Crystal	Symmetry	Functional	Result
Al2FeCa2Si4BO16	No. 2	r2SCAN+U	field gradient Vzz (Fe) 3.38 ×10²¹ V/m²; field gradient's asymmetry (Fe) 0.58; field gradient Vzz (B) -0.93 ×10²¹ V/m²; field gradient's asymmetry (B) 0.63; quadrupole coupling size (B) 0.912 MHz; highest NQR line (B) 0.485 MHz
FrTlBr2	R-3m	r2SCAN+rVV10	field gradient Vzz (Fr) -11.1 ×10²¹ V/m²; field gradient's asymmetry (Fr) 0.00; field gradient Vzz (Tl) 3.16 ×10²¹ V/m²; field gradient's asymmetry (Tl) 0.00; field gradient Vzz (Br) -0.42 ×10²¹ V/m²; field gradient's asymmetry (Br) 0.00
Ru7Yb4Sb6	No. 229	DFT (r2SCAN)	field gradient Vzz (Sb) 1.26 ×10²¹ V/m²; field gradient's asymmetry (Sb) 0.00; quadrupole coupling size (Sb) 16.5 MHz; highest NQR line (Sb) 4.96 MHz
CuCrTaS4	Imma	DFT (r2SCAN)	field gradient Vzz (Cu) 1.13 ×10²¹ V/m²; field gradient's asymmetry (Cu) 0.74; quadrupole coupling size (Cu) 6.03 MHz; highest NQR line (Cu) 3.28 MHz; field gradient Vzz (Cr) -1.62 ×10²¹ V/m²; field gradient's asymmetry (Cr) 0.77